Formula & Space group & Method & Tc (μ* = 0.10, no 4f moments) [K] & Tc (μ* = 0.16, no 4f moments) [K] \\
\hline
PrSn2 & Cmmm & DFT-r2SCAN & 0.88 & 0.21 \\